{"formula": "CaTi2O5", "sg": "Pbam", "case": "holes in the valence band", "xc": "r2SCAN + spin-orbit coupling", "peak thermoelectric power factor per relaxation time at room temperature [×10¹⁰ W/(m K² s)]": 27}
{"formula": "La3Pd2PtSn3", "sg": "P-62m", "xc": "r²SCAN", "principal component of the electric field gradient at the lanthanum site [×10²¹ V/m²]": 3.40, "quadrupole asymmetry parameter for lanthanum": 0.70, "magnitude of C_Q(La) [MHz]": 16.9, "highest La NQR frequency [MHz]": 3.43, "principal component of the electric field gradient at the palladium site [×10²¹ V/m²]": 15.9, "quadrupole asymmetry parameter for palladium": 0.00}
{"formula": "CdZnGaAl2", "sg": "I4mm", "xc": "PBEsol", "atomic volume [Å3/atom]": 18.2}
{"formula": "SrPd", "sg": "Pnma", "xc": "r²SCAN", "Sr 4d partial density of states at the Fermi level per eV per Sr atom": 0.15, "Pd 4d partial density of states at the Fermi level per eV per Pd atom": 0.065}
{"formula": "C18H24CuN12O10V2", "sg": "P-1", "xc": "r2SCAN+rVV10", "E above hull [meV atom⁻¹]": 336, "energy of cohesion [eV/atom]": 4.72, "crystallographic density D_x [g cm⁻³]": 1.84}
{"formula": "NaFeP", "sg": "P4/nmm", "xc": "r2SCAN+rVV10", "DOS within ~0.2 eV of E_F [states/eV per atom]": 0.368}
{"formula": "LiBC2O4F2·2H2O", "sg": "P21/c", "xc": "r2SCAN+rVV10", "conduction-band effective mass along b [m_e]": 3.0, "electron effective mass along [001] [m_e]": 7.8}
{"formula": "Ca2Cu3GaGe4", "sg": "P-4m2", "xc": "r²SCAN", "real part of the dielectric function at 633 nm": 5.5, "imaginary part of the dielectric constant at a wavelength of 633 nm": 16}
{"formula": "B2 HfCo", "xc": "r²SCAN", "plasma frequency [eV]": 4.70, "rms Fermi velocity ⟨v_F²⟩^(1/2) [×10⁵ m/s]": 5.97, "resistivity–mean free path product (ρλ) [×10⁻¹⁶ Ω m²]": 13.6, "transport spin polarization [%]": 65}
{"formula": "InZrSe2", "sg": "C2/m", "xc": "r2SCAN+rVV10", "average Bader charge of In [e]": 0.38, "average Bader charge of Zr [e]": 1.89, "average Bader charge of Se [e]": -1.14}
{"formula": "SrV10O15", "sg": "Cmce", "xc": "HSE06", "calculated direct band gap [eV]": 1.84}
{"formula": "(NH4)2NaCrF6", "sg": "Fm-3m", "xc": "r2SCAN + spin-orbit coupling", "orbital moment per Cr atom (M ∥ a) [Bohr magnetons]": -0.025}
{"formula": "HfZr3C2", "sg": "P-3m1", "xc": "r²SCAN", "maximum local magnetic moment [Bohr magnetons]": 0.06, "saturation magnetic polarisation J_s [T]": 0.00, "absolute DOS spin polarization at E_F [%]": 0.00, "energy of the lowest non-ferromagnetic order relative to the ferromagnetic state [meV per magnetic atom]": -5}
{"formula": "Y4TiSi2O9F6", "sg": "Cmcm", "xc": "r²SCAN", "average Bader charge of Y [e]": 2.37, "average Bader charge of Ti [e]": 2.39, "average Bader charge of Si [e]": 3.31, "average Bader charge of O [e]": -1.51, "average Bader charge of F [e]": -0.81}
{"formula": "GdY3O6", "sg": "C2", "xc": "r²SCAN", "B/G": 2.30, "longitudinal wave speed c_L [km/s]": 6.38, "sound velocity v_T (shear mode) [km/s]": 3.35, "Debye sound velocity v_D [km/s]": 3.75, "Debye temperature [K]": 451, "minimum lattice thermal conductivity [W m⁻¹ K⁻¹]": 1.2}
{"formula": "BaRh2P2", "sg": "C2/c", "xc": "r²SCAN", "stiffness matrix element C46 [GPa]": 4.7}
{"formula": "YCo2Mg3", "sg": "P6/mmm", "xc": "r²SCAN", "atomic volume [Å3/atom]": 19.3}
{"formula": "SrLa4As5", "sg": "Immm", "xc": "r2SCAN+rVV10", "bulk elastic modulus [GPa]": 64}
{"formula": "Nb", "sg": "Im-3m", "case": "+3.6% shear strain between [110] and [001]", "xc": "HSE06", "DOS within ~0.2 eV of E_F [states/eV per atom]": 1.254, "mean Fermi velocity ⟨v_F⟩ [10⁵ m/s]": 6.658}
{"formula": "C14H19BO4", "sg": "P21", "xc": "r2SCAN+rVV10 shifted to the HSE06 gap", "refractive index at 37° from [001] at a wavelength of 589 nm": 1.60, "real part of the refractive index for E ∥ b at 589 nm": 1.69, "refractive index at 589 nm for light polarized at 14° to a": 1.75}
{"formula": "NaSbF4", "sg": "P21/c", "xc": "r2SCAN+rVV10 shifted to the HSE06 gap", "zero-frequency electronic refractive index": 1.60, "electronic contribution to the dielectric constant": 2.56, "refractive index at 589 nm": 1.63, "birefringence in the long-wavelength limit": 0.070, "birefringence at 589 nm": 0.080, "V-number": 36}
{"formula": "LaAgOTe", "sg": "P4/nmm", "xc": "r²SCAN", "root-mean-square displacement of Ag along one axis at 298 K [Å]": 0.140, "root-mean-square displacement of La along one axis at 298 K [Å]": 0.082, "root-mean-square displacement of O along one axis at 298 K [Å]": 0.090, "root-mean-square displacement of Te along one axis at 298 K [Å]": 0.100}
{"formula": "LaNb3O9", "sg": "C2/m", "xc": "r²SCAN", "average Bader charge of La [e]": 2.20, "average Bader charge of Nb [e]": 2.92, "average Bader charge of O [e]": -1.22}
{"formula": "ZrSn3S7Te", "sg": "P3m1", "case": "ε_[1-100] = +0.8%, uniaxial", "xc": "rev-vdW-DF2", "atomic volume [Å3/atom]": 24.1}